First-principles data

At the MACE-MPA-0 (machine-learned potential) level, Pr₂O₂Se (space group P-3m1, trigonal) shows a cell volume V of 101.8 Å³, a number of atoms in the cell of 5 and a volume per atom of 20.35 Å³. According to HSEsol, cubic BaZrO3 (space group Pm-3m) has a unit cell volume (Z = 1) of 72.05 Å³. According to SevenNet-l3i5+D3(BJ) (machine-learned potential), C₂₂H₂₄Te₄ (space group P-1, triclinic) has a unit cell volume of 1095 Å³, a number of atoms in the cell of 100 and a volume per atom of 10.95 Å³. According to PET-OMat-S (machine-learned potential), Ti₂HfSiC₄ (space group P3m1, trigonal) has a cell volume (8 atoms) of 105.6 Å³ and a volume per atom of 13.20 Å³. According to PET-OMat-S (machine-learned potential), Ag₂NiPd (space group Pmmm, orthorhombic) has a cell volume V (4 atoms) of 61.37 Å³. According to MACE-MPA-0 (machine-learned potential), TiLa₂ZnO₆ (space group R-3, rhombohedral) has a unit cell volume (hexagonal axes) of 378.1 Å³, a number of atoms in the cell of 30 and a volume per atom of 12.60 Å³. At the PBEsol level, TiGa3 (space group Pm-3m) shows a volume of the unit cell (Z = 1) of 60.88 Å³ and a volume per atom of 15.22 Å³. At the PBE+D3 level, Bi2Te3 (space group R-3m) shows a cell volume (hexagonal axes, 15 atoms) of 505.7 Å³ and a volume per atom of 33.71 Å³. At the r2SCAN+U level, IrNi₂O₅ (space group C2/c, monoclinic) shows a unit cell volume (32 atoms) of 313.3 Å³. According to r²SCAN, Co₁₆Ru₄Zr₃Hf (space group P-43m, cubic) has a unit-cell volume of 308.9 Å³ and a number of atoms in the cell of 24. According to r²SCAN, NiRh5In6 (space group P2/m) has a unit-cell volume (Z = 1) of 195.4 Å³. At the PBEsol level, Lu3Sb2S (space group P-3m1) shows a unit cell volume of 144.3 Å³ and a number of formula units Z of 1. At the PBE level, HfAl₂CaO₆ (space group R32, rhombohedral) shows a volume of the conventional unit cell (hexagonal axes) of 304.2 Å³, a number of atoms in the cell of 30 and a volume per atom of 10.14 Å³. According to HISS, CaNiSi2 (space group Cmcm) has a conventional cell volume of 263.4 Å³, a number of formula units Z of 4 and a volume per atom of 16.46 Å³. At the HISS level, anti-ReO3-type Na₃N shows a unit cell volume of 103.0 Å³ and a number of atoms in the cell of 4. At the r²SCAN level, Pt₂TeSe (space group P-6m2, hexagonal) shows a volume of the conventional unit cell (4 atoms) of 81.39 Å³. At the PBEsol+D3(BJ) level, Al₃AgAs₂Te₂ (space group P-4m2, tetragonal) shows a cell volume of 203.7 Å³, a number of atoms in the cell of 8 and a volume per atom of 25.46 Å³. At the PBEsol level, vacancy-ordered double perovskite Rb2SnCl6 (space group Fm-3m) shows a unit cell volume (Z = 4) of 1027 Å³. According to r²SCAN, ZnTmCsTe₃ (space group Cmcm, orthorhombic) has a cell volume (Z = 4) of 868.1 Å³. At the r²SCAN level, Al₄MgNa₆Si₁₃O₃₆ (space group C2, monoclinic) shows a unit cell volume (Z = 2) of 1208 Å³. At the r2SCAN+D3(BJ) level, W₂MoN₆ (space group C222, orthorhombic) shows a cell volume of 369.3 Å³, a number of atoms in the cell of 18 and a volume per atom of 20.52 Å³. According to PBE, SrPd (space group Cmcm) has a volume of the unit cell (8 atoms) of 222.7 Å³. According to LDA, Y3ThN4 (space group Pm-3m) has a cell volume (8 atoms) of 118.4 Å³. At the r²SCAN level, InAg₃ (space group Pmmn, orthorhombic) shows a cell volume V of 146.6 Å³, a number of formula units Z of 2 and a volume per atom of 18.33 Å³.